Calculated properties

formula  space group  system  theory  remark  result
delafossite AgRhO2  R-3m  at 300 K  DFT (r2SCAN)  -  median free path (heat carriers) 91 nm; median speed (heat carriers) 3.5 km/s; median lifetime (heat carriers) 22 ps
I4_1md NbAs(001)/Fm-3m CdO(100) interface, coincidence cell 2  -  -  r2SCAN+rVV10  -  shortest distance across 1.94 Å; interface dipole 1.00 eV
Ce2(CN2)N2  P-3m1  -  r2SCAN+SOC  -  r2SCAN gap with the coupling 1.15 eV
Ti3MoC3  Cmcm  -  DFT (r2SCAN)  -  elastic constant (C11) 495 GPa; elastic constant (C12) 142 GPa; elastic constant (C13) 121 GPa; elastic constant (C22) 476 GPa; elastic constant (C23) 125 GPa; elastic constant (C33) 466 GPa
MgCr2O2(PO4)2  P-1  -  r2SCAN+U shifted to the HSE06 gap  -  onset of direct absorption at 10 per μm 1.73 eV; efficiency of an ideal solar cell 0.5 μm thick by direct absorption 19.6 %
(102)-oriented La2Zn2SbAsO2 surface  P4mm  top layer Zn, then O and As, from the bulk band edges  DFT (r2SCAN)  -  surface electron affinity 3.4 eV
Li6Ho(BO3)3  P2_1/c  Si_B, reduced coordinates (0.06, 0.62, 0.69), position 4e  hybrid DFT (HSE06)  4f levels left out  transition level above valence band (+1/-1) 4.59 eV; transition level below conduction band (+1/-1) 2.00 eV
Zr6O2N  Pnnm  -  DFT (r2SCAN)  -  energy of formation -1.8 eV per atom